First-principles data

Formula & Theory & Remark & Inverse interface capacitance 1/Ci (ions relaxed) [m²/F] & Relaxed-ion equivalent oxide thickness change ΔEOT [angstrom] \\
\hline
hexagonal BN(0001)/TiAl(101) & r2SCAN+rVV10 & an idealized interface; this method failed its lab check & 1.5 & 0.5 \\